monoclinic Ru4Bi3SrO14 (C2) was studied in r2SCAN meta-GGA, where its resistivity times mean free path along worst axis equals 96.3 ×10⁻¹⁶ Ω m² and its spin polarisation of current equals -3 %.

orthorhombic Sr(OH)2·H2O (Pmc21) was studied in r²SCAN+rVV10, where its bulk over shear modulus equals 2.31, its longitudinal sound speed equals 5.16 km/s, its transverse sound speed equals 2.70 km/s, its mean sound speed equals 3.03 km/s, its Debye temperature equals 430 K and its minimum lattice thermal conductivity equals 1.3 W/(m K).